Calculated properties

With r2SCAN meta-GGA, we obtain for Ba2PbZrO6 (Fm-3m) a VB1–VB2 splitting of 0.00 eV.
With r²SCAN+rVV10, we obtain for C12H14Cl2N4Pd2 (P21/c) a VB1–VB2 splitting of 0.00 eV.
With r2SCAN meta-GGA, we obtain for Li2CaZrSe4 (P2/m) a VB1–VB2 splitting of 0.00 eV.
With r2SCAN meta-GGA, we obtain for Li6B4O9 (P21/c) a VB1–VB2 splitting of 0.00 eV.
With r2SCAN meta-GGA, we obtain for Al2GeO4(OH)2 (C2/c) a VB1–VB2 splitting of 0.00 eV.
Calculations on BaLa2Te4 (Cmcm) with r²SCAN+rVV10 yield a VB1–VB2 splitting of 0.02 eV.
Calculations on ordered Ba1.5Sr0.5Ge (Ibam) with r2SCAN meta-GGA yield a VB1–VB2 splitting of 0.00 eV.
With r²SCAN+rVV10, we obtain for C6H9Br2IN2 (P-1) a VB1–VB2 splitting of 0.00 eV.
With r2SCAN meta-GGA, we obtain for AcMg2VN4 (Pmn21) a VB1–VB2 splitting of 0.08 eV.
Calculations on K4BiH (Cmcm) with r²SCAN+rVV10 yield a VB1–VB2 splitting of 0.00 eV.
Calculations on Li2CaGeBr6 (C2/c) with r²SCAN+rVV10 yield a VB1–VB2 splitting of 0.04 eV.
Calculations on CaMg2Ti2O7 (Cmc21) with r2SCAN meta-GGA yield a VB1–VB2 splitting of 0.01 eV.
Calculations on strontium orthogermanate (Fddd) with r2SCAN meta-GGA yield a VB1–VB2 splitting of 0.00 eV.
With r²SCAN+rVV10, we obtain for Cs2TlP (Imm2) a VB1–VB2 splitting of 0.34 eV.
Calculations on antimony trifluoride (R-3) with r²SCAN+rVV10 yield a VB1–VB2 splitting of 1.67 eV.
Calculations on YAgSe2 (P3m1) with r²SCAN+rVV10 yield a VB1–VB2 splitting of 0.00 eV.